Simulation summary

HISS predicts that Br3 Cs1 Mn1 (P63/mmc, No. 194) (remark: not the ground state) has a shear modulus (Hill average) of 3.56 GPa, a Young's modulus (Hill average) of 9.75 GPa, an elastic constant C11 of 22.45 GPa, an elastic constant C12 of 7.57 GPa, an elastic constant C13 of 3.85 GPa and an elastic constant C33 of 39.00 GPa. In the lab, Br3 Cs1 Mn1 (P63/mmc) shows a C33 of 39.3 GPa (single crystal, 298 K, ultrasonic phase comparison).

MACE-MPA-0 (machine-learned potential) gives As1 Au8 Ba2 Bi3 (Pm, No. 6) (remark: doubtful: it relaxed to a cell whose proportions differ from the given one's by over 8%) a shear modulus (Hill average) of 10.04 GPa, a Young's modulus (Hill average) of 27.66 GPa, a Poisson's ratio (Hill average) of 0.377, a longitudinal speed of sound in a polycrystal of 2.108 km/s, a transverse speed of sound in a polycrystal of 0.937 km/s and an elastic Debye temperature of 105.7 K.

HSE06+D3(BJ) predicts that O1 S2 Sc2 (P4/nmm, No. 129) has a shear modulus (Hill average) of 29.82 GPa, a Young's modulus (Hill average) of 81.60 GPa, an elastic constant C11 of 211.2 GPa, an elastic constant C12 of 66.83 GPa, an elastic constant C13 of 53.25 GPa and an elastic constant C33 of 168.5 GPa.

rev-vdW-DF2 gives Ce1 O4 Sn1 (R-3m, No. 166) ((1+1) SL) a shear modulus (Hill average) of 53.42 GPa, a Young's modulus (Hill average) of 144.3 GPa, a Poisson's ratio (Hill average) of 0.351, a longitudinal speed of sound in a polycrystal of 5.768 km/s, a transverse speed of sound in a polycrystal of 2.766 km/s and an elastic Debye temperature of 395.9 K.

PET-MAD-S 1.6 (machine-learned potential) gives Cd1 Cu2 Ge1 S4 (I-42m, No. 121) a shear modulus (Hill average) of 25.82 GPa, a Young's modulus (Hill average) of 69.10 GPa, an elastic constant C11 of 94.67 GPa, an elastic constant C12 of 64.90 GPa, an elastic constant C13 of 60.09 GPa and an elastic constant C33 of 83.73 GPa.

HSE06 predicts that fluorite-type SnO2 (Fm-3m, No. 225) has a shear modulus (Hill average) of 66.27 GPa, a Young's modulus (Hill average) of 182.0 GPa, an elastic constant C11 of 576.9 GPa, an elastic constant C12 of 69.89 GPa, an elastic constant C44 of 14.11 GPa and a Poisson's ratio (Hill average) of 0.373. Measurements on SnO2 (P42/mnm) find a shear modulus of 101.7 GPa, a Young's modulus of 233 GPa and a Poisson's ratio of 0.29 (298 K).

PBEsol gives Ag1 Hg2 In1 S1 Se3 (Cm, No. 8) a shear modulus (Hill average) of 13.74 GPa, a Young's modulus (Hill average) of 37.49 GPa, a highest zone-centre vibration of the computed cell of 269.2 cm⁻¹, an energy of mixing from AgHg2InS4 and AgHg2InSe4 in the Cm structure of 8.953 meV/atom, a Poisson's ratio (Hill average) of 0.364 and a longitudinal speed of sound in a polycrystal of 3.067 km/s.

PET-OMat-S (machine-learned potential) predicts that Al2 Ru7 (P-3m1, No. 164) has a shear modulus (Hill average) of 92.28 GPa, a Young's modulus (Hill average) of 244.9 GPa, an elastic constant C11 of 402.6 GPa, an elastic constant C12 of 189.0 GPa, an elastic constant C13 of 134.5 GPa and an elastic constant C33 of 406.8 GPa.

HSE06 gives Ba1 O6 Pd1 Sr1 Zr1 (F-43m, No. 216) a shear modulus (Hill average) of 101.6 GPa, a Young's modulus (Hill average) of 255.2 GPa, a highest zone-centre vibration of the computed cell of 804.8 cm⁻¹, a Poisson's ratio (Hill average) of 0.256, a longitudinal speed of sound in a polycrystal of 6.888 km/s and a transverse speed of sound in a polycrystal of 3.948 km/s.

PET-OMAD-S (machine-learned potential) gives Ga4AlAs5 (I-4m2) a shear modulus (Hill average) of 37.30 GPa, a Young's modulus (Hill average) of 93.82 GPa, a Poisson's ratio (Hill average) of 0.258, a Vickers hardness (empirical estimate) of 5.633 GPa, a longitudinal speed of sound in a polycrystal of 4.797 km/s and a transverse speed of sound in a polycrystal of 2.741 km/s.

PET-OMat-S (machine-learned potential) gives Ag1 B1 Hg2 Te4 (I-4, No. 82) a shear modulus (Hill average) of 16.03 GPa, a Young's modulus (Hill average) of 42.66 GPa, an elastic constant C11 of 56.46 GPa, an elastic constant C12 of 33.88 GPa, an elastic constant C13 of 35.71 GPa and an elastic constant C33 of 54.91 GPa.

PET-OMat-S (machine-learned potential) predicts that Al1 Bi2 Ga3 P2 (Amm2, No. 38) has a shear modulus (Hill average) of 28.16 GPa, a Young's modulus (Hill average) of 71.38 GPa, a Poisson's ratio (Hill average) of 0.268, a longitudinal speed of sound in a polycrystal of 3.994 km/s, a transverse speed of sound in a polycrystal of 2.249 km/s and an elastic Debye temperature of 249.2 K.

MACE-MPA-0 (machine-learned potential) predicts that Mg2 Sc1 Y3 (P4/mmm, No. 123) has a shear modulus (Hill average) of 22.80 GPa, a Young's modulus (Hill average) of 57.90 GPa, an elastic constant C11 of 60.34 GPa, an elastic constant C12 of 24.87 GPa, an elastic constant C13 of 38.53 GPa and an elastic constant C33 of 54.66 GPa.

MACE-MPA-0 (machine-learned potential) gives YTiAu2Ge2 (P3m1) a shear modulus (Hill average) of 38.34 GPa, a Young's modulus (Hill average) of 100.9 GPa, an elastic constant C11 of 157.5 GPa, an elastic constant C12 of 90.95 GPa, an elastic constant C13 of 63.75 GPa and an elastic constant C33 of 104.4 GPa.

PBEsol gives Bi1 Ga1 O4 (Cmmm, No. 65) a shear modulus (Hill average) of 74.63 GPa, a Young's modulus (Hill average) of 195.2 GPa, a Poisson's ratio (Hill average) of 0.308, a longitudinal speed of sound in a polycrystal of 5.794 km/s, a transverse speed of sound in a polycrystal of 3.053 km/s and an elastic Debye temperature of 445.8 K.

SevenNet-0 (machine-learned potential) predicts that Ba1 Cu1 Ga1 Pd1 (R3m, No. 160) has a shear modulus (Hill average) of 17.53 GPa, a Young's modulus (Hill average) of 47.16 GPa, an elastic constant C11 of 95.31 GPa, an elastic constant C12 of 52.89 GPa, an elastic constant C13 of 28.05 GPa and an elastic constant C33 of 65.61 GPa.

PET-MAD-S 1.6 (machine-learned potential) predicts that MgGaAl (I4mm) has a shear modulus (Hill average) of 16.00 GPa, a Young's modulus (Hill average) of 43.75 GPa, an elastic constant C11 of 89.27 GPa, an elastic constant C12 of 39.41 GPa, an elastic constant C13 of 35.83 GPa and an elastic constant C33 of 94.29 GPa.

MACE-MPA-0 (machine-learned potential) predicts that Pb2 Pd2 S1 Se1 (Pc, No. 7) ((2+2) SL) (remark: doubtful: it relaxed to a cell whose proportions differ from the given one's by over 8%) has a shear modulus (Hill average) of 15.25 GPa, a Young's modulus (Hill average) of 42.17 GPa, a highest zone-centre vibration of the computed cell of 216.1 cm⁻¹, a Poisson's ratio (Hill average) of 0.383, a longitudinal speed of sound in a polycrystal of 2.958 km/s and a transverse speed of sound in a polycrystal of 1.290 km/s.

rev-vdW-DF2 predicts that Pt1 S3 Te1 Zr1 (P3m1, No. 156) has a shear modulus (Hill average) of 24.54 GPa, a Young's modulus (Hill average) of 60.70 GPa, an elastic constant C11 of 124.8 GPa, an elastic constant C12 of 32.01 GPa and an elastic constant C13 of 16.08 GPa.

MACE-MPA-0 (machine-learned potential) predicts that Co3 Pt1 (I4/mmm, No. 139) has a shear modulus (Hill average) of 113.7 GPa, a Young's modulus (Hill average) of 292.0 GPa, an elastic constant C11 of 329.2 GPa, an elastic constant C12 of 176.6 GPa, an elastic constant C13 of 168.0 GPa and an elastic constant C33 of 348.4 GPa.

MACE-MPA-0 (machine-learned potential) predicts that Sc2Te (P63mc) has a shear modulus (Hill average) of 24.64 GPa, a Young's modulus (Hill average) of 62.56 GPa, an elastic constant C11 of 71.11 GPa, an elastic constant C12 of 23.79 GPa, an elastic constant C13 of 34.58 GPa and an elastic constant C33 of 83.82 GPa.

MACE-MPA-0 (machine-learned potential) gives RbFeO6I (P312) a shear modulus (Hill average) of 16.29 GPa, a Young's modulus (Hill average) of 42.59 GPa, an elastic constant C11 of 100.4 GPa, an elastic constant C12 of 44.45 GPa, an elastic constant C13 of 14.33 GPa and an elastic constant C33 of 37.73 GPa.

MACE-MPA-0 (machine-learned potential) gives Au1 C2 Y1 (Amm2, No. 38) a shear modulus (Hill average) of 41.17 GPa, a Young's modulus (Hill average) of 109.7 GPa, a Poisson's ratio (Hill average) of 0.332, a longitudinal speed of sound in a polycrystal of 4.309 km/s, a transverse speed of sound in a polycrystal of 2.160 km/s and an elastic Debye temperature of 295.3 K.

PET-OMAD-S (machine-learned potential) predicts that As8 Ba7 Ge4 Sr1 (P1, No. 1) has a shear modulus (Hill average) of 20.41 GPa, a Young's modulus (Hill average) of 51.42 GPa, a highest zone-centre vibration of the computed cell of 266.4 cm⁻¹, an energy of mixing from Ba2GeAs2 and Sr2GeAs2 in the P21/c structure of 3.083 meV/atom, a Poisson's ratio (Hill average) of 0.260 and a longitudinal speed of sound in a polycrystal of 3.433 km/s.